Simulation summary

Tl$_{4}$SiO$_{4}$ in No. 198 / r2SCAN / total spin moment: 0.00 μB/formula unit
CoFe$_{4}$Mn$_{3}$ in No. 25 / r2SCAN (remark: doubtful: the cell isn't fully relaxed; another spin order may be lower) / total magnetic moment per formula unit: 23.39 μB
PdCoNi6 in P4/mmm / PBEsol / total magnetic moment: 5.81 μB/formula unit
RbMgPO$_{4}$·6H$_{2}$O in No. 31 / r2SCAN+rVV10 / total magnetic moment per formula unit: 0.00 μB